First-principles data

r²SCAN+rVV10 run on FrPd₂S₃ [R3̄m] finished: volume of the unit cell (hexagonal axes) = 915.5 Å³, number of formula units Z = 6
HSE03+SOC run on La₃Pt₂Ge₂ [Immm] finished: volume of the conventional unit cell (14 atoms) = 355.5 Å³